First-principles data

r2SCAN+rVV10 run on Hg14Ag8GdLiB8Se32 in P-4, no. 81 finished: unit cell volume (Z = 1) = 1512 Å³